First-principles data

formula & space group & theory & average volume per atom [A^3/atom] \\
\hline
Sc$_2$La$_4$O$_9$ & P-3m1, #164 & DFT-r2SCAN & 14.7 \\